Calculated properties

KAl2(PO4)2F·4H2O (Pba2), electrons by HSE06 + SOC → Seebeck coefficient α for a doping density of 1e+18/cm³ at 600 K -506 μV K⁻¹, Seebeck coefficient α for a doping density of 1e+19/cm³ at 600 K -310 μV K⁻¹, Seebeck coefficient α for a doping density of 1e+20/cm³ at 600 K -134 μV K⁻¹
Zn$_2$GeSiN$_4$ (I$\bar{4}$2m, tetragonal), valence-band holes by HSE06 + SOC → Seebeck coefficient α for a doping density of 1e+18/cm³ at 600 K 750 μV K⁻¹, Seebeck coefficient α for a doping density of 1e+19/cm³ at 600 K 551 μV K⁻¹, Seebeck coefficient α for a doping density of 1e+20/cm³ at 600 K 355 μV K⁻¹, Seebeck coefficient α for a doping density of 1e+21/cm³ at 600 K 173 μV K⁻¹
Mg3Hg2Se5 (I-4m2), electrons by HSE06 + SOC → Seebeck coefficient α for a doping density of 1e+18/cm³ at 600 K -352 μV K⁻¹, Seebeck coefficient α for a doping density of 1e+19/cm³ at 600 K -170 μV K⁻¹, Seebeck coefficient α for a doping density of 1e+20/cm³ at 600 K -52 μV K⁻¹
AgZn$_2$BO$_4$ (I$\bar{4}$2m, tetragonal), valence-band holes by HSE06 + SOC → Seebeck coefficient α for a doping density of 1e+18/cm³ at 600 K 769 μV K⁻¹, Seebeck coefficient α for a doping density of 1e+19/cm³ at 600 K 570 μV K⁻¹, Seebeck coefficient α for a doping density of 1e+20/cm³ at 600 K 373 μV K⁻¹, Seebeck coefficient α for a doping density of 1e+21/cm³ at 600 K 184 μV K⁻¹
CsLi2(NH2)3 (Cmcm), holes by HSE06 + SOC → Seebeck coefficient α for a doping density of 1e+18/cm³ at 600 K 679 μV K⁻¹, Seebeck coefficient α for a doping density of 1e+19/cm³ at 600 K 481 μV K⁻¹, Seebeck coefficient α for a doping density of 1e+20/cm³ at 600 K 286 μV K⁻¹, Seebeck coefficient α for a doping density of 1e+21/cm³ at 600 K 110 μV K⁻¹
AgIO$_4$ (I4$_1$/a, tetragonal), valence-band holes by r2SCAN + SOC (remark: The undoped crystal's own electrons and holes change the coefficient by 10 μV/K or more up to 10¹⁸ per cm³ at 300 K, up to 10²⁰ at 600 K and up to 10²¹ at 900 K, and the second set's often at heavier doping and lower temperature too. Those values, of which some even have their sign reversed, hang on the gap, and on giving electrons and holes the same relaxation time. r2SCAN usually makes a gap too narrow. HSE06 gives these bands a gap of 1.62 eV; The holes are so heavy that they may hop rather than move in bands, which the calculation assumes) → Seebeck coefficient α for a doping density of 1e+18/cm³ at 600 K -294 μV K⁻¹, Seebeck coefficient α for a doping density of 1e+19/cm³ at 600 K -181 μV K⁻¹, Seebeck coefficient α for a doping density of 1e+20/cm³ at 600 K 372 μV K⁻¹, Seebeck coefficient α for a doping density of 1e+21/cm³ at 600 K 220 μV K⁻¹
Zn$_2$GeS$_4$ (I$\bar{4}$2m, tetragonal), valence-band holes by HSE06 + SOC → Seebeck coefficient α for a doping density of 1e+18/cm³ at 600 K 753 μV K⁻¹, Seebeck coefficient α for a doping density of 1e+19/cm³ at 600 K 555 μV K⁻¹, Seebeck coefficient α for a doping density of 1e+20/cm³ at 600 K 359 μV K⁻¹, Seebeck coefficient α for a doping density of 1e+21/cm³ at 600 K 179 μV K⁻¹
CaLa$_2$B$_{10}$O$_{19}$ (C2, monoclinic), valence-band holes by r2SCAN + SOC (remark: The holes are so heavy that they may hop rather than move in bands, which the calculation assumes) → Seebeck coefficient α for a doping density of 1e+18/cm³ at 600 K 884 μV K⁻¹, Seebeck coefficient α for a doping density of 1e+19/cm³ at 600 K 686 μV K⁻¹, Seebeck coefficient α for a doping density of 1e+20/cm³ at 600 K 488 μV K⁻¹, Seebeck coefficient α for a doping density of 1e+21/cm³ at 600 K 292 μV K⁻¹
Cd$_2$SnSiAs$_4$ (I$\bar{4}$, tetragonal), electron carriers by r2SCAN + SOC (remark: The undoped crystal's own electrons and holes change the coefficient by 10 μV/K or more up to 10¹⁸ per cm³ at 900 K, and the second set's often at heavier doping and lower temperature too. Those values hang on the gap, and on giving electrons and holes the same relaxation time. r2SCAN usually makes a gap too narrow. HSE06 gives these bands a gap of 0.89 eV) → Seebeck coefficient α for a doping density of 1e+18/cm³ at 600 K -219 μV K⁻¹, Seebeck coefficient α for a doping density of 1e+19/cm³ at 600 K -85 μV K⁻¹
Ba$_2$Ca$_2$Sb$_2$S (I4/mmm, tetragonal), electron carriers by r2SCAN + SOC (remark: The undoped crystal's own electrons and holes change the coefficient by 10 μV/K or more up to 10¹⁸ per cm³ at 900 K, and the second set's often at heavier doping and lower temperature too. Those values hang on the gap, and on giving electrons and holes the same relaxation time. r2SCAN usually makes a gap too narrow. HSE06 gives these bands a gap of 0.88 eV) → Seebeck coefficient α for a doping density of 1e+18/cm³ at 600 K -450 μV K⁻¹, Seebeck coefficient α for a doping density of 1e+19/cm³ at 600 K -259 μV K⁻¹, Seebeck coefficient α for a doping density of 1e+20/cm³ at 600 K -103 μV K⁻¹
Y$_4$C$_7$ (P2$_1$/c, monoclinic), electron carriers by r2SCAN + SOC (remark: The undoped crystal's own electrons and holes change the coefficient by 10 μV/K or more up to 10¹⁹ per cm³ at 900 K, and the second set's often at heavier doping and lower temperature too. Those values hang on the gap, and on giving electrons and holes the same relaxation time. r2SCAN usually makes a gap too narrow. HSE06 gives these bands a gap of 1.19 eV) → Seebeck coefficient α for a doping density of 1e+18/cm³ at 600 K -676 μV K⁻¹, Seebeck coefficient α for a doping density of 1e+19/cm³ at 600 K -482 μV K⁻¹, Seebeck coefficient α for a doping density of 1e+20/cm³ at 600 K -287 μV K⁻¹, Seebeck coefficient α for a doping density of 1e+21/cm³ at 600 K -110 μV K⁻¹
GaAs, electron carriers by r2SCAN + SOC → Seebeck coefficient α for a doping density of 1e+18/cm³ at 600 K -232 μV K⁻¹, Seebeck coefficient α for a doping density of 1e+19/cm³ at 600 K -122 μV K⁻¹, Seebeck coefficient α for a doping density of 1e+20/cm³ at 600 K -130 μV K⁻¹
Cu$_3$PSe$_2$S$_2$ (Pmn2$_1$, orthorhombic), electron carriers by r2SCAN + SOC (remark: The undoped crystal's own electrons and holes change the coefficient by 10 μV/K or more up to 10¹⁹ per cm³ at 900 K, and the second set's often at heavier doping and lower temperature too. Those values hang on the gap, and on giving electrons and holes the same relaxation time. r2SCAN usually makes a gap too narrow. HSE06 gives these bands a gap of 1.56 eV) → Seebeck coefficient α for a doping density of 1e+18/cm³ at 600 K -633 μV K⁻¹, Seebeck coefficient α for a doping density of 1e+19/cm³ at 600 K -440 μV K⁻¹, Seebeck coefficient α for a doping density of 1e+20/cm³ at 600 K -264 μV K⁻¹, Seebeck coefficient α for a doping density of 1e+21/cm³ at 600 K -111 μV K⁻¹
CdBeTe$_2$ (Pmn2$_1$, orthorhombic), electron carriers by HSE06 + SOC → Seebeck coefficient α for a doping density of 1e+18/cm³ at 600 K -505 μV K⁻¹, Seebeck coefficient α for a doping density of 1e+19/cm³ at 600 K -311 μV K⁻¹, Seebeck coefficient α for a doping density of 1e+20/cm³ at 600 K -148 μV K⁻¹, Seebeck coefficient α for a doping density of 1e+21/cm³ at 600 K -80 μV K⁻¹
K$_3$ErV$_2$O$_8$ (P$\bar{3}$m1, trigonal), valence-band holes by DFT-HSE06 → Seebeck coefficient α for a doping density of 1e+18/cm³ at 600 K 821 μV K⁻¹, Seebeck coefficient α for a doping density of 1e+19/cm³ at 600 K 622 μV K⁻¹, Seebeck coefficient α for a doping density of 1e+20/cm³ at 600 K 424 μV K⁻¹, Seebeck coefficient α for a doping density of 1e+21/cm³ at 600 K 226 μV K⁻¹
MgHgS$_2$ (P$\bar{4}$m2, tetragonal), electron carriers by r2SCAN + SOC → Seebeck coefficient α for a doping density of 1e+18/cm³ at 600 K -373 μV K⁻¹, Seebeck coefficient α for a doping density of 1e+19/cm³ at 600 K -187 μV K⁻¹, Seebeck coefficient α for a doping density of 1e+20/cm³ at 600 K -61 μV K⁻¹